{"compound": "SrEuMnO4", "space_group": "I4mm", "method": "r2SCAN+U", "formation enthalpy [eV per atom]": -2.85}
{"compound": "In0.4375Al0.5625As0.25Sb0.75/AlxGa1−xSb (x = 0.75) interface (substrate: InP0.5625Sb0.4375(001))", "method": "HSE06+SOC", "electron barrier from In0.4375Al0.5625As0.25Sb0.75 into Al0.75Ga0.25Sb [eV]": 0.334, "hole barrier from In0.4375Al0.5625As0.25Sb0.75 into Al0.75Ga0.25Sb [eV]": 0.00298, "calculated Eg(In0.4375Al0.5625As0.25Sb0.75) [eV]": 1.06, "calculated Eg(Al0.75Ga0.25Sb) [eV]": 1.40}
{"compound": "YAu4Sn", "space_group": "P6/mmm", "method": "DFT-r2SCAN", "interband imaginary permittivity ε″ at 0.5 eV": 95, "interband imaginary permittivity ε″ at 0.75 eV": 78, "interband imaginary permittivity ε″ at 1 eV": 38, "interband imaginary permittivity ε″ at 1.25 eV": 32, "interband imaginary permittivity ε″ at 1.5 eV": 29, "interband imaginary permittivity ε″ at 2 eV": 16}
{"compound": "As2O3", "space_group": "C2", "method": "DFT-HSE06", "calculated single-layer band gap [eV]": 5.36}
{"compound": "VAu2", "space_group": "Cmcm", "method": "vdW-DF2", "site-resolved spin magnetic moment of V [μ_B]": 2.26}
{"compound": "Sr5Ge2N6", "space_group": "C2/c", "system": "(001) surface, ending in Sr over N, from the bulk band edges", "method": "DFT-r2SCAN", "VBM depth below vacuum [eV]": 2.24}
{"compound": "MnIrO4(310) slab", "space_group": "Cmmm", "method": "DFT-r2SCAN", "E_surf [J/m²]": 1.51}
{"compound": "YIn2Sn2", "space_group": "Cmcm", "method": "DFT-r2SCAN", "mean atoms-in-molecules (AIM) basin volume for Y [Å³]": 17.3, "mean atoms-in-molecules (AIM) basin volume for In [Å³]": 26.2, "mean atoms-in-molecules (AIM) basin volume for Sn [Å³]": 30.2}
{"compound": "Y3HfGa12", "space_group": "P4/mmm", "method": "DFT-r2SCAN", "electric field gradient Vzz at Hf [×10²¹ V/m²]": -9.15, "quadrupole asymmetry parameter for hafnium": 0.00, "modulus of the hafnium nuclear quadrupole coupling e²Qq/h [MHz]": 746, "max. NQR freq. (Hf) [MHz]": 160}
{"compound": "Cs3Pu2Cl8", "space_group": "P-1", "method": "r2SCAN+rVV10", "NN Pu–Cl separation [angstrom]": 2.76, "NN Cs–Cl separation [angstrom]": 3.27}
{"compound": "Mg2Zn3SeS4", "space_group": "I-4m2", "system": "substitutional Al impurity at the Mg site (AlMg)", "method": "DFT-HSE06", "transition level ε(0/+1) measured from the VBM [eV]": 3.48, "transition level ε(0/+1) measured down from the CBM [eV]": 0.05}
{"compound": "TaW3Mo2", "space_group": "Cmm2", "method": "DFT-PBEsol", "lowest zone-center optical phonon frequency (negative if imaginary) [1/cm]": 65.41, "total EPC strength λ": 0.268, "average distance an electron travels between collisions at 300 K [nm]": 16.39}